Calculated properties

## Sc4 Y3 in No. 12
r2SCAN results
states at the Fermi level: 1.07 per eV per atom

## Al2 Pt2 Sc1 in No. 11
r2SCAN results
states at Fermi level with spin-orbit coupling: 0.29 per eV per atom
cohesive energy with spin-orbit coupling: 5.40 eV/atom

## C₂₀H₁₂MnN₂O₄ in No. 15
r²SCAN+rVV10 results
theoretical least direct gap: 1.12 eV

## GdCo2B2 in I4/mmm
r2SCAN results
states at the Fermi level per eV per atom of its element (Gd 5d): 0.45
states at the Fermi level per eV per atom of its element (Gd 4f): 0.034
states at the Fermi level per eV per atom of its element (Co 3d): 0.39
states at the Fermi level per eV per atom of its element (B 2p): 0.15

## Dy1 Ga3 Ni2 in No. 191, Sn in dilute solid solution
r2SCAN results
remark: it replaces Ga
heat of solution at saturation: 0.36 eV
change of volume: 8.3 Å³ per solute atom

## Be1 F23 H6 Li6 O3 V3 in No. 146, start: r²SCAN
GW (G₀W₀@r²SCAN) results
theoretical band gap: 8.84 eV

## Au1 F1 in No. 11
r²SCAN+rVV10 results
absorption of a small sphere in water (400 to 700 nm): 10 μm²/μm³
absorption of a small sphere in water (700 to 1350 nm): 2.5 μm²/μm³

## As1 S1 Sc1 in No. 156, spin-orbit: if heavy
linear response in r²SCAN results
electron-phonon coupling λ: 0.45

## Nd2 Ni7 P4 in No. 31
PBEsol results
resistivity at 300 K: 93.0 μΩ cm

## S1 Sb1 Y1 Zn1 in No. 166
HSE06+D3(BJ) results
remark: doubtful
electron effective mass: 0.13 m_e

## Ce1 Rb2 Sc1 Se4 in No. 10
r²SCAN+rVV10 results
magnetic moment: 0.12 μB/atom

## As3 Ba2 Cu1 Pt4 in No. 115
r2SCAN results
electrons per atom (filled shells, As 4s): 1.7
band centre from the Fermi level (filled shells, As 4s): -11.61 eV
electrons per atom (filled shells, As 4p): 3.8
band centre from the Fermi level (filled shells, As 4p): -4.08 eV